First-principles data

## YNi2Ge3 [I4/mmm]
r²SCAN results
ΔE<sub>f</sub>: -0.59 eV/atom

## Cs<sub>6</sub>AgAu<sub>2</sub>Br<sub>3</sub> [C2/m, No. 12]
r2SCAN+rVV10 results
ΔE<sub>f</sub>: -1.04 eV/atom

## Zn7AlSn8As16 [I-4]
HSEsol results
ΔE<sub>f</sub>: -0.23 eV/atom

## CO2 [Pa-3]
r2SCAN+D3(BJ) results
ΔE<sub>f</sub>: -1.41 eV/atom

## Sr<sub>3</sub>Ga<sub>2</sub>O<sub>6</sub> [I4/mmm, No. 139]
LAK results
remark: doubtful: it includes the strain energy of another functional's geometry
ΔE<sub>f</sub>: -2.71 eV/atom

## Ba<sub>2</sub>Pt<sub>5</sub>Au<sub>5</sub> [Pmmm, No. 47]
r²SCAN results
ΔE<sub>f</sub>: -0.56 eV/atom

## 3R-CaSi<sub>2</sub> [R-3m, No. 166]
optB86b-vdW results
ΔE<sub>f</sub>: -0.43 eV/atom
experiment: CaSi2 (C12, R-3m): formation enthalpy = -151 kJ/mol (298 K)

## BeAl<sub>2</sub>SiN<sub>4</sub> [Pmn2<sub>1</sub>, No. 31]
r²SCAN results
ΔE<sub>f</sub>: -1.49 eV/atom